Calculated properties

According to r2SCAN meta-GGA, the (011) surface plane of Zn2SiO4 phase IV (SiO-terminated, with O beneath) has an outer atoms move out from slab middle (O) of -0.10 Å and an outer atoms move out from slab middle (Si) of -0.83 Å.
At the r2SCAN with HSE06 band edges level, a Cu-site vacancy in wurtzite-stannite Cu2MgSiSe4 shows a transition level above valence band (0/-1) of 0.11 eV and a transition level below conduction band (0/-1) of 1.99 eV.
According to r2SCAN + spin-orbit coupling, PtGeS3 (C2/m, #12) has a undoped conductivity over relaxation time (900 K) of 0.0016 ×10¹⁸ per Ω m s.
According to r2SCAN meta-GGA, Ba2CaF8 (C2/m, #12) has a spin polarisation of current of -100 %.
According to r2SCAN meta-GGA, Ru5ZnAl6 (Immm, #71) has a plasma frequency of 3.86 eV, a rms Fermi velocity of 5.96 ×10⁵ m/s, a resistivity times mean free path of 20.9 ×10⁻¹⁶ Ω m², a lowest plasma frequency of 3.15 eV, a highest plasma frequency of 4.80 eV and a resistivity times mean free path along best axis of 15.1 ×10⁻¹⁶ Ω m².
According to MACE-MPA-0 (machine-learned potential), KCu3O2 (P2, #3) has a formation energy of -0.71 eV per atom.
According to r2SCAN+rVV10, AgIn2Te3 (Imm2, #44) (remark: metallic, and in good metals electrons carry most of the heat) has a bulk over shear modulus of 2.74, a longitudinal sound speed of 2.81 km/s, a transverse sound speed of 1.39 km/s, a mean sound speed of 1.56 km/s, a Debye temperature of 144 K and a minimum lattice thermal conductivity of 0.30 W/(m K).
According to BEEF-vdW, Y4PdCu2Zn (R-3m) has a volume of 22.0 Å³ per atom.
According to r2SCAN+rVV10, CuAuIn2Te4 (I-42m, #121) (temperature: 300 K) has a cubic forces at classical thermal displacements percent of harmonic of 23, a four phonon percent of heat carrying phonons scattering of 36 and a tunnelling percent of conductivity of 12.
At the r2SCAN+rVV10 level, Sb(SeO3)F (P2_1/m, #11) shows a volume of 16.2 Å³ per atom.
At the r2SCAN+rVV10 level, K2SnTeSe2 (P-1, #2) shows a band centre from the valence band top (filled shells, Te 5s) of -10.38 eV, an electrons per atom (filled shells, Te 5p) of 4.5, a band centre from the valence band top (filled shells, Te 5p) of -1.78 eV, an electrons per atom (filled shells, Se 4p) of 4.9 and a band centre from the valence band top (filled shells, Se 4p) of -1.21 eV.
At the r2SCAN meta-GGA level, a-Fe76Y8B16 (at.%) (remark: a learned potential made the glass) shows a density of 6.92 g/cm³.
At the r2SCAN meta-GGA level, Sr2ScNi3As4 (P-4m2, #115) shows a reflectance (450 nm) of 36 %, a reflectance (550 nm) of 35 %, a reflectance (633 nm) of 39 % and a reflectance (650 nm) of 40 %.
According to N12, a neutral In-on-Y antisite in YCuIn5 (P4/mmm, #123) (28-atom simulation cell) has a density of states within about 0.4 eV of the Fermi level of 0.441 states/eV per atom.
According to WC, Ni3S (Cmcm, #63) (biaxially strained by +4.5% in the (001) plane, cell otherwise fixed) has a density of states within about 0.2 eV of the Fermi level of 1.216 states/eV per atom.
According to r2SCAN+rVV10, ordered In0.5Al0.5As (R3m, #160) (temperature: 600 K) has a frequency below which heat is carried in 100 nm grains (50%) of 71 cm-1 and a frequency below which heat is carried in 100 nm grains (90%) of 143 cm-1.